First-principles data

compound & symmetry & theory & result \\
\hline
Sc2PbZrO6 & R3 & PBEsol & unit cell volume (hexagonal axes) 386.1 Å³; number of atoms in the cell 30 \\
tetragonal PtIrCaSi₂ & P4/nmm, #129 & r²SCAN+SOC & unit cell volume (10 atoms) 169.4 Å³ \\
monoclinic Ag₂PdF₅ & C2/c, #15 & SevenNet-l3i5+D3(BJ) (machine-learned potential) & unit cell volume 468.7 Å³; number of formula units Z 4 \\
monoclinic Pd₃NiTi₂HfAs₄ & Pm, #6 & r2SCAN & unit cell volume (Z = 1) 182.4 Å³ \\
AgO & P6222 & r2SCAN & unit cell volume (6 atoms) 77.76 Å³; volume per atom 12.96 Å³ \\
rhombohedral Cd₂SeTe & R3m, #160 & PET-OMat-S (machine-learned potential) & unit cell volume (hexagonal axes, 12 atoms) 396.8 Å³ \\
Nd2Zr2O7 & Fd-3m & HSEsol & unit cell volume 1193 Å³; number of formula units Z 8 \\
cubic AgIrSc₂ & Fm3̄m, #225 & r2SCAN & unit cell volume (Z = 4) 287.3 Å³ \\
orthorhombic YBr₂F & Immm, #71 & r²SCAN+rVV10 & unit cell volume 225.7 Å³; number of formula units Z 2; volume per atom 28.21 Å³ \\
HfNH & F-43m & AM05 & unit cell volume 119.5 Å³; number of atoms in the cell 12 \\
rhombohedral Bi₂SrSe₂S₂ & R3̄m, #166 & HSE06+D3 & unit cell volume (hexagonal axes) 558.8 Å³; number of formula units Z 3 \\
Sr2Ca3Zn2 & C2/m & LDA & unit cell volume (14 atoms) 447.4 Å³ \\